Calculated properties

Crystal; Symmetry; Method; Result
AlInN2; R-3m; PBE; "unit cell volume (hexagonal axes) 128.6 Å³; number of atoms in the cell 12"
MgZnCd2Te4; Cm; PBEsol; "unit cell volume 516.8 Å³; number of formula units Z 2; volume per atom 32.30 Å³"
MgV4O10; P-1; HSE06; "unit cell volume 183.0 Å³; number of formula units Z 1"
MgGa2SiO6; R3; r²SCAN+D3(BJ); "unit cell volume (hexagonal axes) 272.6 Å³; number of atoms in the cell 30"
BaIr2As2; I4/mmm; r²SCAN+rVV10; unit cell volume (10 atoms) 211.7 Å³
Li3Ta3Pd2Pt4; Cm; r2SCAN; unit cell volume (24 atoms) 363.8 Å³
Pt (platinum); -; SCAN; "unit cell volume (4 atoms) 59.17 Å³; volume per atom 14.79 Å³"
MgZnO2; P3m1; rigid-ion Morse (force field); "unit cell volume 47.37 Å³; number of atoms in the cell 4"
AgSbO3; C2/m; r2SCAN; unit cell volume (Z = 4) 282.8 Å³
Ag2Se; Pnma; r2SCAN; "unit cell volume 244.8 Å³; number of formula units Z 4"
TaNbS5; Pm; PBEsol; unit cell volume (Z = 1) 167.9 Å³
VPd2Pt; P4/mmm; r2SCAN; unit cell volume (Z = 1) 58.47 Å³
SnPbGeBr6; P312; vdW-DF3-opt1; unit cell volume (Z = 1) 290.2 Å³
KTaO3 (potassium tantalate); Pm-3m; HSE06; "unit cell volume 63.15 Å³; number of formula units Z 1"
CuAu2TiSe4; P2/m; r²SCAN+rVV10; "unit cell volume 705.0 Å³; number of formula units Z 4"
K2Zn(SO3)2; R-3m; r2SCAN; "unit cell volume (hexagonal axes, Z = 3) 645.5 Å³; volume per atom 19.56 Å³"